* Cu3S2 in R32: HSE DOS within ~0.4 eV of E_F 0.584 states/eV per atom